1. ZnAlSbTe (Cc): r2SCAN+rVV10 cell volume V (16 atoms) 459.5 Å³
2. Sn2SSe (Pmm2): PBE cell volume V 107.6 Å³, number of atoms in the cell 4, volume per atom 26.90 Å³
3. Ba3HfZrTiO9 (P3m1): r2SCAN cell volume V (15 atoms) 210.2 Å³
4. RaBaCd4As4 (P4/mmm): HSEsol cell volume V (Z = 1) 260.3 Å³
5. Li6Zn4Si3O13 (P63): HSE06 cell volume V (Z = 2) 540.8 Å³
6. Be2Zn3S3Se2 (R3m): WC cell volume V (hexagonal axes, 30 atoms) 559.6 Å³
7. Y4CdAs4S (R3m): PBE cell volume V (hexagonal axes, 30 atoms) 977.2 Å³
8. Ti6Zn2C (Fm-3m): r2SCAN cell volume V (Z = 4) 545.5 Å³, volume per atom 15.15 Å³